First-principles data

Crystal & Symmetry & Theory & Remark & Thermopower S (undoped, T = 300 K) [μV K⁻¹] & Thermopower S (undoped, T = 600 K) [μV K⁻¹] \\
\hline
MgOs$_3$B$_4$ & Cmcm, No. 63 & r2SCAN+SOC & The undoped crystal's own electrons and holes change the coefficient by 10 μV/K or more up to 10²¹ per cm³ at 300 K, up to 10²¹ at 600 K and up to 10²¹ at 900 K, and the second set's often at heavier doping and lower temperature too. Those values, of which some even have their sign reversed, hang on the overlap, and on giving electrons and holes the same relaxation time. r2SCAN can close a real gap. HSE06 gives these bands no gap & 1 & 0 \\